With r²SCAN, we obtain for CuGa4Al [I4/mcm] an energy above the ground-state hull of 88 meV atom⁻¹, a cohesive energy of 3.14 eV atom⁻¹, an electronic density of states at the Fermi level N(E<sub>F</sub>) of 0.30 per eV per atom, a γ<sub>bare</sub> of 4.26 mJ/(mol K²) and a calculated density of 6.23 g/cc. Calculations on hexagonal TiVInC [No. 187] with r²SCAN yield an energy above the ground-state hull of 7 meV atom⁻¹, a cohesive energy of 5.45 eV atom⁻¹, an electronic density of states at the Fermi level N(E<sub>F</sub>) of 0.42 per eV per atom, a γ<sub>bare</sub> of 3.92 mJ/(mol K²) and a calculated density of 6.62 g/cc. Calculations on trigonal Ba<sub>3</sub>Tm<sub>2</sub>ReO<sub>9</sub> [No. 164] with r²SCAN yield an energy above the ground-state hull of 0.0 meV atom⁻¹, an electronic density of states at the Fermi level N(E<sub>F</sub>) of 0.13 per eV per atom, a γ<sub>bare</sub> of 4.7 mJ/(mol K²), a calculated density of 7.98 g/cc, a net magnetisation without the 4f contribution of 1 μB per formula unit and a ΔE<sub>f</sub> with SOC of -3.125 eV atom⁻¹. With r²SCAN, we obtain for La2RuAu [Amm2] an energy above the ground-state hull of 3 meV atom⁻¹, a cohesive energy of 4.97 eV atom⁻¹, an electronic density of states at the Fermi level N(E<sub>F</sub>) of 0.49 per eV per atom, a γ<sub>bare</sub> of 4.60 mJ/(mol K²), a calculated density of 9.30 g/cc and a ΔE<sub>f</sub> with SOC of -0.581 eV atom⁻¹. Calculations on rhombohedral MgAg<sub>6</sub>Zn<sub>8</sub> [No. 148] with r²SCAN yield an energy above the ground-state hull of 92 meV atom⁻¹, a cohesive energy of 2.03 eV atom⁻¹, an electronic density of states at the Fermi level N(E<sub>F</sub>) of 0.30 per eV per atom, a γ<sub>bare</sub> of 10.6 mJ/(mol K²) and a calculated density of 7.97 g/cc. With r²SCAN, we obtain for orthorhombic TlAg<sub>6</sub>O<sub>8</sub>(NO<sub>3</sub>) [No. 42] an energy above the ground-state hull of 0.0 meV atom⁻¹, a cohesive energy of 3.20 eV atom⁻¹, an electronic density of states at the Fermi level N(E<sub>F</sub>) of 0.45 per eV per atom, a γ<sub>bare</sub> of 20.3 mJ/(mol K²), a calculated density of 7.00 g/cc and a ΔE<sub>f</sub> with SOC of -0.286 eV atom⁻¹. Calculations on tetragonal CaPdAlGe<sub>2</sub> [No. 119] with r²SCAN yield an energy above the ground-state hull of 89 meV atom⁻¹, a cohesive energy of 4.12 eV atom⁻¹, an electronic density of states at the Fermi level N(E<sub>F</sub>) of 0.21 per eV per atom, a γ<sub>bare</sub> of 2.40 mJ/(mol K²) and a calculated density of 5.66 g/cc. Calculations on tetragonal Cu<sub>2</sub>Au<sub>6</sub>Zn [No. 136] with r²SCAN yield an energy above the ground-state hull of 5 meV atom⁻¹, a cohesive energy of 3.40 eV atom⁻¹, an electronic density of states at the Fermi level N(E<sub>F</sub>) of 0.32 per eV per atom, a γ<sub>bare</sub> of 6.66 mJ/(mol K²), a calculated density of 16.05 g/cc and a ΔE<sub>f</sub> with SOC of -0.096 eV atom⁻¹. With r²SCAN, we obtain for hexagonal Mg<sub>10</sub>Ag<sub>3</sub>Ga<sub>3</sub> [No. 189] an energy above the ground-state hull of 22 meV atom⁻¹, a cohesive energy of 2.29 eV atom⁻¹, an electronic density of states at the Fermi level N(E<sub>F</sub>) of 0.24 per eV per atom, a γ<sub>bare</sub> of 9.1 mJ/(mol K²) and a calculated density of 4.06 g/cc. With r²SCAN, we obtain for Au12In5Si2 [C2/m] an energy above the ground-state hull of 52 meV atom⁻¹, a cohesive energy of 3.39 eV atom⁻¹, an electronic density of states at the Fermi level N(E<sub>F</sub>) of 0.23 per eV per atom, a γ<sub>bare</sub> of 10.3 mJ/(mol K²), a calculated density of 13.42 g/cc and a ΔE<sub>f</sub> with SOC of -0.109 eV atom⁻¹. With r²SCAN, we obtain for tetragonal La<sub>2</sub>Ni<sub>2</sub>Zn [No. 127] an energy above the ground-state hull of 25 meV atom⁻¹, a cohesive energy of 4.02 eV atom⁻¹, an electronic density of states at the Fermi level N(E<sub>F</sub>) of 0.63 per eV per atom, a γ<sub>bare</sub> of 7.40 mJ/(mol K²) and a calculated density of 7.24 g/cc. Calculations on L21 Pd<sub>2</sub>ZrAl with r²SCAN yield an energy above the ground-state hull of 27 meV atom⁻¹, a cohesive energy of 5.20 eV atom⁻¹, an electronic density of states at the Fermi level N(E<sub>F</sub>) of 0.64 per eV per atom, a γ<sub>bare</sub> of 6.08 mJ/(mol K²) and a calculated density of 8.30 g/cc. Calculations on Ti4CoBi2 [I4/mcm] with r²SCAN yield an energy above the ground-state hull of 0.0 meV atom⁻¹, a cohesive energy of 4.33 eV atom⁻¹, an electronic density of states at the Fermi level N(E<sub>F</sub>) of 0.53 per eV per atom, a γ<sub>bare</sub> of 8.68 mJ/(mol K²), a calculated density of 8.18 g/cc and a ΔE<sub>f</sub> with SOC of -0.306 eV atom⁻¹. With r²SCAN, we obtain for hexagonal CeZnTl [No. 194] an energy above the ground-state hull of 40 meV atom⁻¹, a cohesive energy of 2.90 eV atom⁻¹, an electronic density of states at the Fermi level N(E<sub>F</sub>) of 0.34 per eV per atom, a γ<sub>bare</sub> of 2.43 mJ/(mol K²), a calculated density of 9.02 g/cc and a ΔE<sub>f</sub> with SOC of -0.426 eV atom⁻¹. With r²SCAN, we obtain for LaY2RhAl3Si2 [Amm2] an energy above the ground-state hull of 31 meV atom⁻¹, a cohesive energy of 5.04 eV atom⁻¹, an electronic density of states at the Fermi level N(E<sub>F</sub>) of 0.28 per eV per atom, a γ<sub>bare</sub> of 5.94 mJ/(mol K²) and a calculated density of 5.07 g/cc. With r²SCAN, we obtain for YMn6Ge6 [P6/mmm] an energy above the ground-state hull of 36 meV atom⁻¹, a cohesive energy of 3.88 eV atom⁻¹, an electronic density of states at the Fermi level N(E<sub>F</sub>) of 0.26 per eV per atom, a γ<sub>bare</sub> of 7.8 mJ/(mol K²) and a calculated density of 7.49 g/cc. Calculations on rhombohedral La<sub>2</sub>PtSe [No. 166] with r²SCAN+rVV10 yield an energy above the ground-state hull of 59 meV atom⁻¹, a cohesive energy of 6.02 eV atom⁻¹, an electronic density of states at the Fermi level N(E<sub>F</sub>) of 0.47 per eV per atom, a γ<sub>bare</sub> of 4.40 mJ/(mol K²), a calculated density of 8.12 g/cc and a ΔE<sub>f</sub> with SOC of -1.682 eV atom⁻¹. Calculations on orthorhombic Ta<sub>2</sub>Rh<sub>5</sub>Al [No. 55] with r²SCAN yield an energy above the ground-state hull of 0.0 meV atom⁻¹, a cohesive energy of 6.63 eV atom⁻¹, an electronic density of states at the Fermi level N(E<sub>F</sub>) of 0.13 per eV per atom, a γ<sub>bare</sub> of 2.40 mJ/(mol K²), a calculated density of 12.91 g/cc and a ΔE<sub>f</sub> with SOC of -0.793 eV atom⁻¹. With r²SCAN, we obtain for trigonal CaCu<sub>8</sub>Sn<sub>3</sub> [No. 156] an energy above the ground-state hull of 126 meV atom⁻¹, a cohesive energy of 3.60 eV atom⁻¹, an electronic density of states at the Fermi level N(E<sub>F</sub>) of 0.28 per eV per atom, a γ<sub>bare</sub> of 8.0 mJ/(mol K²), a calculated density of 8.09 g/cc and a ΔE<sub>f</sub> with SOC of -0.013 eV atom⁻¹. Calculations on hexagonal Sr<sub>3</sub>PtAl<sub>3</sub>Ge<sub>2</sub> [No. 189] with r²SCAN yield an energy above the ground-state hull of 119 meV atom⁻¹, a cohesive energy of 3.95 eV atom⁻¹, an electronic density of states at the Fermi level N(E<sub>F</sub>) of 0.38 per eV per atom, a γ<sub>bare</sub> of 8.01 mJ/(mol K²), a calculated density of 5.52 g/cc and a ΔE<sub>f</sub> with SOC of -0.653 eV atom⁻¹. Calculations on orthorhombic ZrMoFe [No. 38] with r²SCAN yield an energy above the ground-state hull of 65 meV atom⁻¹, a cohesive energy of 5.43 eV atom⁻¹, an electronic density of states at the Fermi level N(E<sub>F</sub>) of 0.72 per eV per atom, a γ<sub>bare</sub> of 5.10 mJ/(mol K²) and a calculated density of 8.10 g/cc. With r²SCAN, we obtain for tetragonal YScPd<sub>14</sub> [No. 123] an energy above the ground-state hull of 28 meV atom⁻¹, a cohesive energy of 4.53 eV atom⁻¹, an electronic density of states at the Fermi level N(E<sub>F</sub>) of 0.82 per eV per atom, a γ<sub>bare</sub> of 30.9 mJ/(mol K²) and a calculated density of 10.74 g/cc. Calculations on Sr2Pt4Ga3Al [P-4m2] with r²SCAN yield an energy above the ground-state hull of 4 meV atom⁻¹, a cohesive energy of 4.81 eV atom⁻¹, an electronic density of states at the Fermi level N(E<sub>F</sub>) of 0.54 per eV per atom, a γ<sub>bare</sub> of 12.8 mJ/(mol K²), a calculated density of 10.12 g/cc and a ΔE<sub>f</sub> with SOC of -0.943 eV atom⁻¹. With r²SCAN, we obtain for orthorhombic Cu<sub>2</sub>SF [No. 74] an energy above the ground-state hull of 81 meV atom⁻¹, a cohesive energy of 3.68 eV atom⁻¹, an electronic density of states at the Fermi level N(E<sub>F</sub>) of 0.45 per eV per atom, a γ<sub>bare</sub> of 4.24 mJ/(mol K²) and a calculated density of 5.33 g/cc.